At the DFT-r2SCAN level, CaYbH2Cl2 in P4mm shows a mean Bader charge (Ca) of 1.54 e, a mean Bader charge (Yb) of 1.55 e, a mean Bader charge (H) of -0.72 e and a mean Bader charge (Cl) of -0.83 e.

According to DFT-r2SCAN, HfZrTiPd4As4 in Pm has a states at the Fermi level per eV per atom of its element (Hf 5d) of 0.11, a states at the Fermi level per eV per atom of its element (Zr 4d) of 0.15, a states at the Fermi level per eV per atom of its element (Ti 3d) of 0.33, a states at the Fermi level per eV per atom of its element (Pd 4d) of 0.060, a states at the Fermi level per eV per atom of its element (As 4s) of 0.003 and a states at the Fermi level per eV per atom of its element (As 4p) of 0.065.

At the DFT-r2SCAN level, LaFeAl in C2/m shows a resistivity times mean free path along worst axis of 63.5 ×10⁻¹⁶ Ω m².

According to DFT-r2SCAN, Ba4SiGeO8 in Pmn2_1 (at 4 GPa) has a volume of 16 Å³/atom.

According to Eliashberg theory (on r2SCAN's linear response, with PBEsol's spin-orbit correction), ScPt2Si in Cmcm has a Sommerfeld coefficient γ in r2SCAN, with any correction for spin-orbit coupling of 3.13 mJ/(mol K²), a superconducting temperature by anisotropic Eliashberg theory in r2SCAN, with any correction for spin-orbit coupling of 0.3 K, an electron-phonon coupling λ of 0.365, a superconducting temperature by isotropic Eliashberg theory in r2SCAN, with any correction for spin-orbit coupling of 0.0 K, a product of λ and the phonons' mean square energy in r2SCAN, with any correction for spin-orbit coupling of 135 meV² and a logarithmic mean energy of the phonons that couple of 12.0 meV.

According to PET-OMat-S (machine-learned potential), NiRh2Ga3 in P4/mmm has a lowest optical phonon at the zone centre (negative if imaginary) of 73.16 cm⁻¹.

According to DFT-r2SCAN, Ca2MgSn5 in Pbam has a states at the Fermi level per eV per atom of its element (Ca 3d) of 0.29, a states at the Fermi level per eV per atom of its element (Sn 5s) of 0.073 and a states at the Fermi level per eV per atom of its element (Sn 5p) of 0.42.

According to DFT-HSE06, a missing O atom (VO) in Lu2Ti4O11 in C2/c (site 8f at 0.13 0.2 0.95) (remark: further charges may be stable) has a transition level above valence band (+2/+1) of 3.76 eV, a transition level below conduction band (+2/+1) of 1.05 eV, a transition level above valence band (+1/0) of 3.96 eV and a transition level below conduction band (+1/0) of 0.85 eV.

Experimentally, ZnGeAs2 (chalcopyrite, I-42d) at ambient pressure has a band gap of 1.15 eV (300 K). According to DFT (LDA), chalcopyrite ZnGeAs2 (at 0.5 GPa) has a calculated smallest direct gap of 0.267 eV.

At the HSE06+D3(BJ) level, Sn2S3Se in C2/m (+2% biaxial strain in the (001) plane, other dimensions held) shows a calculated band gap of 1.6 eV.

According to HSE06 + SOC, holes in AgSnF5 in C2/c (remark: The holes are so heavy that they may hop rather than move in bands, which the calculation assumes) has a Seebeck coefficient at 600 K (doping 1e+18 per cm³) of 841 μV/K, a Seebeck coefficient at 600 K (doping 1e+19 per cm³) of 643 μV/K, a Seebeck coefficient at 600 K (doping 1e+20 per cm³) of 445 μV/K and a Seebeck coefficient at 600 K (doping 1e+21 per cm³) of 246 μV/K.

According to DFT-HSE06, LiSn15Se16 in Im-3m has a calculated gap between filled and empty levels of 0.000 eV.